Q: What does r²SCAN give for magnesium monosulfide (MgS) [No. 160] (T = 300 K)?
A: The median free path (heat carriers) is 69 nm, the median speed (heat carriers) is 3.2 km/s and the median lifetime (heat carriers) is 19 ps.

Task: estimate the r²SCAN result for YbBi2O4I [No. 123] (T = 600 K).
Answer: median free path (heat carriers) 7.5 nm, median speed (heat carriers) 1.9 km/s and median lifetime (heat carriers) 4.6 ps